HfPt₂Ni (P4/mmm); GGA-PBEsol; volume of the conventional unit cell 59.21 Å³; number of formula units Z 1; volume per atom 14.80 Å³
LaCoNiAs₂ (I-4m2); r²SCAN (remark: doubtful: it relaxed to a cell whose proportions differ from the given one's by over 8%); unit cell volume (10 atoms) 177.1 Å³
ZnHg₃W₂O₈ (P1); GGA-PBEsol; unit cell volume 218.0 Å³; number of formula units Z 1
Pb₂RuNbO₆ (P4/mmm); SevenNet-0 (machine-learned potential); unit cell volume 134.0 Å³; number of atoms in the cell 10; volume per atom 13.40 Å³
Co₃Al₄ (C2/m); GGA-PBEsol; cell volume V (14 atoms) 192.7 Å³
PbTaSe₂ (P-6m2); LDA; unit cell volume 92.44 Å³; number of formula units Z 1
TaGa₂Al₃ (P-4m2); HISS; volume of the unit cell (6 atoms) 100.5 Å³
ScZrIrPtSb2 (R3m); HSE; conventional cell volume (hexagonal axes) 378.2 Å³; number of formula units Z 3; volume per atom 21.01 Å³